First-principles data

crystal; space group; method; remark; absorption threshold for vertical transitions at α = 1 μm⁻¹ [eV]; calculated absorption threshold measured from the band-gap energy [eV]; absorption threshold for vertical transitions at α = 10 μm⁻¹ [eV]; α at 589 nm (direct transitions only) [per μm]; photovoltaic efficiency limit of a 0.5 μm film from direct optical transitions [%]
Ca3MnBr8; No. 166; r2SCAN+U+rVV10 shifted to the HSE06 gap; -; 5.24; 0.48; 5.96; 0.00; 0.0
LiLa(CO3)2; C2/c; r2SCAN shifted to the HSE06 gap; -; 7.08; 0.16; 7.20; 0.00; 0.0
NaCoInF6; P-31c; r2SCAN+U shifted to the HSE06 gap; -; 5.87; 1.49; 7.51; 0.00; 0.0
HoPO4; I41/amd; r2SCAN shifted to the HSE06 gap; 4f levels left out; 8.23; 0.17; 8.41; 0.00; 0.0